Simulation summary

[DFT (r2SCAN)] SnGe (P63mc, #186): calculated band-gap energy = 0.00 eV
[DFT (r2SCAN)] La3Mg2Si4B6 (Amm2, #38): calculated band-gap energy = 0.00 eV